Simulation summary

compound	symmetry	functional	result
HfAu	Pmma	r2SCAN meta-GGA	conventional cell volume (4 atoms) 76.50 Å³; volume per atom 19.12 Å³
BaPtTeO6	P312	DFT (PBE)	conventional cell volume (9 atoms) 143.3 Å³